{"formula": "tetragonal PdNi₂V", "sg": "P4/mmm, #123", "xc": "DFT (r2SCAN)", "spin polarisation near the Fermi level [%]": 80.33, "highest Gamma-point phonon wavenumber of the calculated cell [cm-1]": 268.1, "largest on-site spin moment [μB]": 1.386}